crystal & symmetry & system & method & remark & result \\
\hline
4H-Ag & P63/mmc & -1.2% uniaxial strain along [11-20] & MACE-MPA-0 (machine-learned potential) & - & frequency of the lowest Γ-point optical mode (negative values denote imaginary frequencies) 44.03 1/cm \\
Zr$_8$C$_5$N$_3$ & No. 166 & - & r2SCAN & - & F$_{vib}$(50 K) 66 meV per atom; F$_{vib}$(100 K) 66 meV per atom; F$_{vib}$(200 K) 58 meV per atom; F$_{vib}$(298 K) 44 meV per atom; F$_{vib}$(600 K) -38 meV per atom; F$_{vib}$(1000 K) -201 meV per atom \\
(001)-oriented Al$_2$Ce$_3$I$_2$ surface & No. 12 & I termination above I and Ce & r²SCAN+rVV10 & - & isotropic part of the surface stress tensor (positive for tension) 0.1 N/m \\
ordered Hf$_{0.5}$Ti$_{0.5}$Zn & No. 225 & - & r2SCAN & - & Fermi-level density of states g(E$_F$) in the presence of SOC 0.23 per eV per atom; spin-orbit-corrected cohesive energy E$_{coh}$ 3.63 eV atom⁻¹ \\
TaS$_2$(0001) (P6$_3$/mmc)/BaGeO$_3$(001) (P2$_1$2$_1$2$_1$) interface & - & - & r²SCAN+rVV10 with HSE06 band edges & this method failed a lab check: a barrier's change between two metals on one substrate & Schottky barrier to the conduction band 4.31 eV; Schottky barrier to the valence band 1.20 eV \\
AlFeB & No. 63 & double counting: fixed, bands: r2scan, kelvin: 600 & r²SCAN+DMFT at 600 K with a fixed double counting & - & magnetic-ion contribution to the states at the poorer edge of the DMFT gap (0 if there is no gap or a wide band sets it) 0.00 % \\
ReLi$_5$O$_6$ & No. 12 & Li vacancy, 4h site at (0, 0.17, 0.5) & r²SCAN with HSE06 band edges & - & full width at half maximum of the emission band at room temperature for electron capture at charge 0 0.72 eV \\
YFeCoGe2 & I-4m2 & - & r2SCAN & - & volume dependence of the magnetic moment, ∂ln m/∂ln V 0.64; bulk modulus (K) 118 GPa \\